First-principles data

With r2SCAN meta-GGA, we obtain for TiRb2O3 (Cmce) a depth of the electron polaron state below the conduction band minimum of 1.67 eV, a self-trapping energy E_ST for electrons of 0.60 eV and a depth of the small electron polaron state localised on titanium of 1.67 eV.